Simulation summary

Q: What does DFT (r2SCAN) give for Sc2MgHfRh4 (R-3m)?
A: The colour parameter L* is 73, the CIE a* is 6, the b* (CIELAB color) is 14 and the chroma C* is 16.

Q: What does r²SCAN+rVV10 give for BiGeTe3 (P2_1/m)?
A: The colour parameter L* is 81, the CIE a* is -3, the b* (CIELAB color) is -4 and the chroma C* is 5.

Q: What does DFT (r2SCAN) give for CaMg4In5 (P4/mmm)?
A: The colour parameter L* is 89, the CIE a* is 1, the b* (CIELAB color) is 1 and the chroma C* is 2.

Task: estimate the DFT (r2SCAN) result for Pd8InGa2 (Immm).
Answer: colour parameter L* 83, CIE a* -2, b* (CIELAB color) 2 and chroma C* 3

Q: What does DFT (r2SCAN) give for ScMgZr6 (Amm2)?
A: The colour parameter L* is 81, the CIE a* is -1, the b* (CIELAB color) is 0.00 and the chroma C* is 1.

Task: estimate the DFT (r2SCAN) result for PtTlH4 (C2/c).
Answer: colour parameter L* 54, CIE a* 2, b* (CIELAB color) -3 and chroma C* 3

Q: What does DFT (r2SCAN) give for BaCaAu2Zn2 (P-3m1)?
A: The colour parameter L* is 81, the CIE a* is 1, the b* (CIELAB color) is -4 and the chroma C* is 4.

Task: estimate the DFT (r2SCAN) result for TiW7 (R-3m).
Answer: colour parameter L* 79, CIE a* 2, b* (CIELAB color) 3 and chroma C* 4

Task: estimate the DFT (r2SCAN) result for HfPt9Zn2 (P4/mmm).
Answer: colour parameter L* 82, CIE a* -3, b* (CIELAB color) -6 and chroma C* 7

Task: estimate the DFT (r2SCAN) result for Mn6FePt (P4/mmm).
Answer: colour parameter L* 77, CIE a* 0.00, b* (CIELAB color) -1 and chroma C* 1

Task: estimate the DFT (r2SCAN) result for Nd2Ru3Ge5 (Ibam).
Answer: colour parameter L* 73, CIE a* -1, b* (CIELAB color) 3 and chroma C* 4

Q: What does DFT (r2SCAN) give for Zr12TaIn3 (P4/mmm)?
A: The colour parameter L* is 80, the CIE a* is 0.00, the b* (CIELAB color) is 3 and the chroma C* is 3.

Task: estimate the DFT (r2SCAN) result for Ba2Ca3Al3Ge4 (P-62m).
Answer: colour parameter L* 70, CIE a* 0.00, b* (CIELAB color) -4 and chroma C* 4

Task: estimate the DFT (r2SCAN) result for Pd5Au5Zn2 (C2/m).
Answer: colour parameter L* 80, CIE a* 1, b* (CIELAB color) 5 and chroma C* 5

Task: estimate the DFT (r2SCAN) result for Ti4MoGa3 (I4/mmm).
Answer: colour parameter L* 78, CIE a* 3, b* (CIELAB color) 0.00 and chroma C* 3

Task: estimate the r²SCAN+rVV10 result for Sr3AgN (Pm-3m).
Answer: colour parameter L* 53, CIE a* 1, b* (CIELAB color) -10 and chroma C* 10